Calculated properties

* NiAu [C2/m]: GGA-PBEsol magnetic moment per formula unit 0.39 μB
* CsLi7(P2O7)2 [P-1]: r²SCAN magnetic moment per formula unit 0.00 μB
* Sc2Ni3MnGe4 [P-4m2]: MS-PBEl (remark: doubtful; another spin order may be lower) magnetic moment per formula unit 2.32 μB
* GeSbS [P-1]: r²SCAN+rVV10 magnetic moment per formula unit 0.00 μB
* monoclinic Sb2S3 [C2, monoclinic]: r²SCAN+rVV10 magnetic moment per formula unit 0.00 μB
* triclinic W2NI8 [P-1, triclinic]: r²SCAN+U+rVV10 magnetic moment per formula unit 1.00 μB
* tetragonal Ni12Mn3Ta [P4/mmm, tetragonal]: r²SCAN (remark: the magnetic order is undecided) magnetic moment per formula unit 16.38 μB
* rhombohedral NiF3 [R-3c]: HSE12s magnetic moment per formula unit 1.0 μB
* tetragonal ZrAsSe [P4/nmm, tetragonal]: r²SCAN+rVV10 magnetic moment per formula unit 0.00 μB
* cubic BiPtYb [F-43m, cubic]: r²SCAN+rVV10 magnetic moment per formula unit 0.00 μB
* trigonal InHg2SbTe2 [P3m1, trigonal]: r²SCAN+rVV10 magnetic moment per formula unit 0.00 μB
* tetragonal Ta4NiTe4 [P4/mcc, tetragonal]: r²SCAN+rVV10 (remark: the magnetic order is undecided) magnetic moment per formula unit 0.28 μB
* orthorhombic CuSbS3 [Pnma, orthorhombic]: r²SCAN+rVV10 magnetic moment per formula unit 0.00 μB
* orthorhombic TaCsTe3 [C222_1, orthorhombic]: r²SCAN+rVV10 magnetic moment per formula unit 0.00 μB
* monoclinic Sc5SbTe5 [C2/m, monoclinic]: r²SCAN+rVV10 magnetic moment per formula unit 0.00 μB
* tetragonal HfTiCrN3 [I4mm, tetragonal]: SCAN (remark: another spin order may be lower) magnetic moment per formula unit 1.84 μB
* monoclinic FeCsI3 [C2/m, monoclinic]: HSE (remark: another spin order may be lower) magnetic moment per formula unit 4.0 μB
* rhombohedral FeCo [R-3m, rhombohedral]: LDA magnetic moment per formula unit 3.09 μB
* monoclinic MgB2O4 [C2/c, monoclinic]: r²SCAN+rVV10 magnetic moment per formula unit 0.00 μB
* hexagonal Al3Co2Sm [P6/mmm, hexagonal]: r²SCAN (remark: doubtful: the run may have ended in a false, metastable or unconverged electronic or spin state; another spin order may be lower) magnetic moment per formula unit 7.60 μB
* Sr2MgMoO6 [Fm-3m]: r²SCAN magnetic moment per formula unit 0.00 μB
* NaNpWO4(SO4) [C2]: r²SCAN+U magnetic moment per formula unit 4.00 μB
* Pd2Cd3 [P2/m]: r²SCAN+rVV10 magnetic moment per formula unit 0.00 μB
* monoclinic Zn2Hg2Se3S [C2, monoclinic]: r²SCAN+rVV10 magnetic moment per formula unit 0.00 μB